Computed values

Compound	Symmetry	Theory	Interband part of Im ε(ω) at a photon energy of 3 eV	Interband part of Im ε(ω) at a photon energy of 5 eV
tetragonal NbMoRu	P4/nmm	r²SCAN	25	17